DFT results

Within r2SCAN+rVV10, P63/mmc Pr(0001) on C2/m Zn2V2O7(021) (remark: this method failed a lab check: work of separation) is found to have a work of separation W$_{sep}$ of 2.99 J/m2.

Within WC, Sr$_{2}$Sb(1 0 0) (space group No. 139) (7.4 Å slab) is found to have an E$_{vac}$ − E$_{F}$ of 1.63 eV.

TaNb11 (space group Immm) was studied in MACE-MPA-0 (machine-learned potential) (remark: doubtful: it relaxed to a cell whose proportions differ from the given one's by over 8%; without LO-TO splitting), where its highest optical phonon frequency at Γ equals 206 cm^-1.

Sc$_{2}$CrRu$_{3}$ (space group No. 194) was studied in r2SCAN, where its imaginary part of the interband dielectric function at 3 eV equals 19 and its imaginary part of the interband dielectric function at 5 eV equals 9.1.

Within r2SCAN, strontium dihydroxide (space group No. 41) is found to have an atomic volume of 12.2 Å³ per atom.

PbSc$_{2}$(SeO$_{3}$)$_{4}$ (space group No. 1) was studied in r2SCAN, where its average Bader charge of Pb equals 1.53 e, its average Bader charge of Sc equals 2.17 e, its average Bader charge of Se equals 2.09 e and its average Bader charge of O equals -1.19 e.

Cr3Ge (space group Pm-3n) was studied in r2SCAN, where its unscreened free-electron (Drude) plasma energy equals 2.73 eV, its first (lowest) plasmon energy equals 20.43 eV, its percentage of solar radiation absorbed by an opaque slab equals 44 %, its visible light transmittance of a 10 nm film equals 19 % and its average interband contribution to Im(ε) in the 800–2500 nm range equals 34.

Cs$_{3}$NaMo$_{2}$O$_{8}$ (space group No. 164) was studied in r2SCAN, where its magnitude of the Mo quadrupole coupling constant equals 1.18 MHz and its highest nuclear quadrupole resonance frequency of molybdenum equals 0.354 MHz.

Within r2SCAN+SOC, electrons in PtSnS (space group Pca21) (remark: The undoped crystal's own electrons and holes change the coefficient by 10 μV/K or more up to 10¹⁹ per cm³ at 900 K, and the second set's often at heavier doping and lower temperature too. Those values hang on the gap, and on giving electrons and holes the same relaxation time. r2SCAN usually makes a gap too narrow. HSE06 gives these bands a gap of 1.03 eV) is found to have a thermopower at 600 K for a doping level of 1e+18 cm⁻³ of -548 μV/K, a thermopower at 600 K for a doping level of 1e+19 cm⁻³ of -357 μV/K, a thermopower at 600 K for a doping level of 1e+20 cm⁻³ of -190 μV/K and a thermopower at 600 K for a doping level of 1e+21 cm⁻³ of -86 μV/K.

C$_{6}$H$_{6}$N$_{2}$O$_{2}$ (space group No. 14) was studied in r2SCAN+rVV10, where its distance to the convex hull equals 158 meV atom⁻¹, its atomization energy per atom equals 5.07 eV/atom and its density ρ equals 1.65 g/cc.

Cs3TeF8 (space group I-42m) was studied in r2SCAN, where its electron effective mass m* equals 16.00 mₑ.

Ta$_{4}$Mo$_{3}$ (space group No. 166) was studied in r2SCAN, where its single-crystal elastic constant C11 equals 312 GPa, its single-crystal elastic constant C12 equals 201 GPa, its single-crystal elastic constant C13 equals 183 GPa, its single-crystal elastic constant C33 equals 339 GPa, its single-crystal elastic constant C44 equals 99.3 GPa and its single-crystal elastic constant C14 equals -27.2 GPa.